Calculated properties

* ZrKCsS₃ in C2/c, no. 15: r2SCAN+rVV10 conduction-band density-of-states effective mass 3.4 mₑ, electron effective density of states (Nc) at 300 K 1.6e+20 cm⁻³, energy of the next conduction band above the lowest one 0.29 eV, effective mass of holes 1.7 mₑ, hole density-of-states effective mass 3.3 mₑ, hole effective density of states (Nv) at 300 K 1.5e+20 cm⁻³
* NiNdO₂ in P4/mmm, no. 123: r2SCAN+U (remark: metallic, and in good metals electrons carry most of the heat) Pugh's ductility index (B/G) 1.99, longitudinal wave speed c_L 5.98 km s⁻¹, v_t 3.28 km s⁻¹, Debye sound velocity v_D 3.66 km s⁻¹, Debye temperature 468 K, amorphous limit of the lattice thermal conductivity 1.3 W/m·K
* AlPS₄ in P-42c, no. 112, hole-type charge carriers: r2SCAN with spin–orbit coupling S (900 K, doping 1e+18 cm⁻³) 745 uV/K, S (900 K, doping 1e+19 cm⁻³) 546 uV/K, S (900 K, doping 1e+20 cm⁻³) 350 uV/K, S (900 K, doping 1e+21 cm⁻³) 162 uV/K
* AlNiBO₄ in Pnma, no. 62, temperature: 300: Boltzmann equation in r2SCAN+U mean fractional linewidth ⟨Γ/ω⟩ at T = 300 K from the r2SCAN+U phonon Boltzmann equation 0.96 %, κ_C/(κ_P + κ_C) at T = 300 K (r2SCAN+U phonon BTE) 2.73 %
* Ca2Co2AlC in Immm: DFT-r2SCAN Ca-3d N(E_F) per eV per Ca atom 0.18, Co-3d N(E_F) per eV per Co atom 0.69, Al-3p N(E_F) per eV per Al atom 0.50, C-2p N(E_F) per eV per C atom 0.27
* karrooite (MgTi2O5) in Cmcm, O 1s core level: DFT-HSE06 binding energy with respect to the top of the valence band 526.29 eV
* cubic perovskite NbBaO₃ in Pm-3m, no. 221, Rh_Nb defect, site fraction 1/7: MACE-MPA-0 (machine-learned potential) ΔE_sub 4.0 eV
* RhZnLa₂O₆ in P2₁/c, no. 14: DFT-r2SCAN root-mean-square displacement of La along one axis at 0 K 0.034 angstrom, root-mean-square displacement of Zn along one axis at 0 K 0.040 angstrom, root-mean-square displacement of Rh along one axis at 0 K 0.030 angstrom, root-mean-square displacement of O along one axis at 0 K 0.058 angstrom